DFT results

SevenNet-l3i5 (machine-learned potential) gives La₆FeCoSn₂ (I4mm, no. 107) (remark: doubtful) a unit cell volume of 622.4 Å³ and a number of formula units Z of 2.

DFT-LDA predicts that PbBi6Se10 (R-3m) has a cell volume (hexagonal axes, Z = 3) of 1423 Å³.

PET-OMAD-S (machine-learned potential) gives Au2AgAl (Cmmm) a unit-cell volume (8 atoms) of 131.1 Å³.

DFT (PBE) predicts that CdZnO2 (P3m1) has a unit cell volume of 58.53 Å³ and a number of formula units Z of 1.

LDA+SOC gives LaBC (I4mm, no. 107) a unit-cell volume of 105.1 Å³ and a number of atoms in the cell of 6.

r2SCAN+U predicts that Tl₄MnPu₃O₁₂ (Im3̄m, no. 229) has a unit cell volume of 615.2 Å³, a number of atoms in the cell of 40 and a volume per atom of 15.38 Å³.

PET-OMat-S (machine-learned potential) gives Ni₃InSn₂ (Cmmm, no. 65) a volume of the conventional unit cell of 210.1 Å³ and a number of formula units Z of 2.

DFT (r2SCAN) gives Tb₂NpN₄ (Pbam, no. 55) a unit cell volume (14 atoms) of 197.7 Å³.

DFT (r2SCAN) gives CsLiAu₂Cd (I4̄m2, no. 119) a volume of the unit cell of 266.6 Å³ and a number of atoms in the cell of 10.

DFT (r2SCAN) predicts that ScHfN2 (P63/mmc) has a cell volume (Z = 2) of 91.44 Å³.

rev-vdW-DF2 gives AlBP₂ (C2/m, no. 12) a volume of the conventional unit cell (Z = 4) of 252.2 Å³.

r2SCAN+D4 predicts that W3MoZn4Al8 (P21/m) has a conventional cell volume of 463.4 Å³ and a number of formula units Z of 2.